Simulation summary

formula & space group & system & theory & remark & result \\
\hline
LuVO4 & C2/c & Se substituting for V, 1 in 4 & PBEsol+U & - & total spin moment per cell 1 Bohr magnetons; largest single-site spin moment (m_max) 0.269 Bohr magnetons \\
orthorhombic dicadmium stannate & - & Cd-site Co, 1 in 8 & PBEsol & - & total spin moment per cell 3.062 Bohr magnetons; largest single-site spin moment (m_max) 2.573 Bohr magnetons \\
Ba2ScBiO6 & Fm-3m & Bi-site Hf, 1 in 4 & PBEsol & doubtful & total spin moment per cell 0.242 Bohr magnetons; largest single-site spin moment (m_max) 0.018 Bohr magnetons \\
spinel zinc gallium oxide & - & Ga-site Au, 12.5% Au & rSCAN & - & total spin moment per cell 2 Bohr magnetons; largest single-site spin moment (m_max) 0.887 Bohr magnetons \\
GeSiO4 & Cmmm & O-site P (next to 2 Ge and 1 Si), 1 in 32 & r2SCAN+rVV10 & - & total spin moment per cell 1 Bohr magnetons; largest single-site spin moment (m_max) 0.430 Bohr magnetons \\
TiSi2-type RuAl2 & - & Ru-site Cl, 1 in 8 & MGGAC & - & total spin moment per cell 0.948 Bohr magnetons; largest single-site spin moment (m_max) 0.152 Bohr magnetons \\
Ru2NiCu & P4/mmm & Cu-site Fe, 1 in 9 & WC & doubtful & total spin moment per cell 1.602 Bohr magnetons \\
SrRuAlO6 & P312 & neutral O vacancy, 27-atom cell & r2SCAN & - & total spin moment per cell 5 Bohr magnetons; largest single-site spin moment (m_max) 0.948 Bohr magnetons \\
CoPt3 & Pm-3m & Ti substituting for Pt, 1 in 24 & HSE12s & doubtful & total spin moment per cell 25.86 Bohr magnetons \\
beta′-molybdic anhydride & P2_1/c & Mo-site Zn (site 2 of 2), 1 in 8 & r2SCAN & - & total spin moment per cell 4 Bohr magnetons; largest single-site spin moment (m_max) 1.508 Bohr magnetons \\
Ruddlesden–Popper Sr3V2O7 & - & O-site Br (site 2 of 3), 1 in 28 & HSE06 & - & total spin moment per cell 9 Bohr magnetons; largest single-site spin moment (m_max) 1.460 Bohr magnetons \\
In2GeSiO7 & Cm & In-site Cd, 1 in 6 & PBEsol & - & total spin moment per cell 0.990 Bohr magnetons; largest single-site spin moment (m_max) 0.095 Bohr magnetons \\
Ca6HfS8 & Fm-3m & neutral Ca vacancy, 30-atom cell & r2SCAN0 & doubtful & total spin moment per cell 0.500 Bohr magnetons; largest single-site spin moment (m_max) 0.129 Bohr magnetons \\
scheelite-type barium molybdate(VI) & - & Mo-site P, 1 in 4 & r2SCAN & - & total spin moment per cell 1 Bohr magnetons; largest single-site spin moment (m_max) 0.190 Bohr magnetons \\
La3MoO6 & R-3 & neutral H interstitial, 40-atom cell & AM05 & not the ground state & total spin moment per cell 11 Bohr magnetons; largest single-site spin moment (m_max) 2.383 Bohr magnetons \\
Ga3AlSe3S & P3m1 & Se-site Cl (site 6 of 6), 1 in 18 & r2SCAN+D3(BJ) & doubtful & total spin moment per cell 0.125 Bohr magnetons; largest single-site spin moment (m_max) 0.011 Bohr magnetons \\
Ca5ZnO6 & C2/m & Zn-site Ga, 1 in 4 & PBEsol & - & total spin moment per cell 1 Bohr magnetons; largest single-site spin moment (m_max) 0.303 Bohr magnetons \\